r2SCAN run on wollastonite-2M (CaSiO3) finished: calculated density = 2.91 g/cm^3, formation energy with respect to competing phases = -28 meV per atom, E_coh per atom = 6.33 eV per atom [experimental value: density = 2.905 g/cm³]
r2SCAN run on amorphous Ta67N33 (remark: a learned potential made the glass; some cells are partly ordered) finished: mass density (ρ) = 14.6 g/cm^3
r2SCAN run on Zr2TaTe6 (space group C2/m) finished: calculated density = 6.71 g/cm^3, formation energy with respect to competing phases = 29 meV per atom, E_coh per atom = 4.48 eV per atom, N(EF) = 0.40 per eV per atom
r2SCAN+rVV10 run on Cd4Se3S (space group P-43m) finished: calculated density = 5.42 g/cm^3, formation energy with respect to competing phases = 5 meV per atom, E_coh per atom = 2.79 eV per atom
r2SCAN+rVV10 run on ZrWO5 (space group P21/c) finished: calculated density = 6.62 g/cm^3, formation energy with respect to competing phases = 18 meV per atom, E_coh per atom = 7.03 eV per atom
r2SCAN run on Ca2Rh5ZnSi2 (space group P4/mbm) finished: calculated density = 7.56 g/cm^3
PBEsol run on Ag3Te6BrCl2 (space group P1), at 6 gigapascals finished: calculated density = 7.151 g/cm^3, average nearest-neighbor distance = 2.715 Å, shortest bond length from Cl to its first coordination sphere = 2.768 Å, longest Cl–neighbour distance in the first coordination sphere = 2.874 Å, relative volume change = -15.14 %
r2SCAN+rVV10 run on melt-quenched amorphous Se0.93Sn0.07 (remark: a learned potential made the glass) finished: mass density (ρ) = 4.355 g/cm^3, modulus of elasticity = 12.391 GPa, mean coordination = 2.153, average bond length = 2.418 Å, ΔE_form = 0.020 eV per atom